Simulation summary

intermetallic Ni6OsZn (Fm-3m); r²SCAN; conventional cell volume 358.7 Å³; number of formula units Z 4
intermetallic TaPt6Al (P4/mmm); r²SCAN; conventional cell volume 121.8 Å³; number of formula units Z 1
Zn2AcPN4 (I-42m); r²SCAN; conventional cell volume 199.7 Å³; number of formula units Z 2; volume per atom 12.48 Å³
intermetallic LaMgGa2Al (I-4m2); HSE; conventional cell volume (10 atoms) 214.8 Å³
FeCoMnNi (Pmmm); GGA-PBEsol; conventional cell volume 41.48 Å³; number of formula units Z 1
BeV2Zn3 (P63/mmc); GGA-PBE; conventional cell volume 154.9 Å³; number of formula units Z 2
intermetallic MgScZr2 (Pmm2); r²SCAN; conventional cell volume (Z = 1) 93.62 Å³
intermetallic Ti3Ni2Al4 (C222); GGA-PBEsol; conventional cell volume 265.0 Å³; number of formula units Z 2; volume per atom 14.72 Å³